Simulation summary

1. SrCaSb₂O₄Cl₂ (space group Amm2): HISS+SOC cell volume V (20 atoms) 356.9 Å³
2. 2H-InAgO2 (space group P63/mmc): DFT-PBEsol volume of the unit cell (Z = 2) 117.3 Å³
3. vanadium nitride (V₄N) (space group Pm3̄m): MACE-MPA-0 (machine-learned potential) unit cell volume 61.45 Å³, number of atoms in the cell 5
4. TiVO₃N (space group C2/m): DFT-r2SCAN volume of the unit cell 281.8 Å³, number of formula units Z 4
5. VNi2Ga (space group Fm-3m): PET-OMat-S (machine-learned potential) cell volume V 194.2 Å³, number of atoms in the cell 16, volume per atom 12.14 Å³
6. NaLiTaNbO₆ (space group R3): MACE-MPA-0 (machine-learned potential) unit cell volume (hexagonal axes, 30 atoms) 354.9 Å³
7. Ru4Zn3NiP4 (space group P-43m): BEEF-vdW unit-cell volume 172.5 Å³, number of atoms in the cell 12
8. WGe5C6 (space group C222): DFT-r2SCAN unit cell volume (Z = 2) 297.0 Å³, volume per atom 12.38 Å³